According to HSE06, Hg3SSe2 [Cc] has a unit cell volume (24 atoms) of 678.7 Å³.
At the vdW-DF3-opt1 level, AuAg [P4/nmm] shows a cell volume V (Z = 2) of 68.35 Å³.
At the r²SCAN level, Sr2Co2Si2C [C2/m] shows a conventional cell volume of 257.3 Å³ and a number of atoms in the cell of 14.
At the PBEsol level, Ti3NbCo2 [P4/mmm] shows a unit-cell volume of 84.41 Å³ and a number of atoms in the cell of 6.
According to PBEsol, Hf8Ru3Pt [P4/mmm] has a unit cell volume of 218.2 Å³ and a number of formula units Z of 1.
At the r²SCAN+D3(BJ) level, HfTaSe [P4/nmm] shows a cell volume of 118.3 Å³, a number of atoms in the cell of 6 and a volume per atom of 19.71 Å³.
According to PBEsol, perovskite-type rubidium tantalate has a conventional cell volume of 65.18 Å³ and a number of atoms in the cell of 5.
According to r²SCAN, Ni2Pd4Cu3Al3 [P3m1] has a unit-cell volume (12 atoms) of 156.4 Å³ and a volume per atom of 13.04 Å³.
According to MACE-MPA-0 (machine-learned potential), SmCuSb2 [P4/nmm] has a volume of the unit cell (Z = 2) of 190.6 Å³ and a volume per atom of 23.82 Å³.
According to HSE06, Na2Hf3O6(O2) [C2/m] has a unit-cell volume of 815.9 Å³ and a number of formula units Z of 4.
According to TPSS, zinc-blende indium antimonide [F-43m] has a unit-cell volume (8 atoms) of 287.3 Å³.
According to r²SCAN+rVV10, KBaSb [P6_3/mmc] has a unit-cell volume (Z = 2) of 229.5 Å³.
At the PBE level, ScBN2 [P3m1] shows a unit cell volume of 41.26 Å³ and a number of atoms in the cell of 4.
At the SevenNet-l3i5+D3(BJ) (machine-learned potential) level, AlInNb2O8 [P2] shows a unit-cell volume of 136.0 Å³ and a number of formula units Z of 1.
At the MS0 level, Sr2YAgSe4 [P2/m] shows a volume of the conventional unit cell (Z = 1) of 220.6 Å³.
At the PBE+rVV10L level, KBiHf2O6 [P4/mmm] shows a unit cell volume (Z = 1) of 138.9 Å³.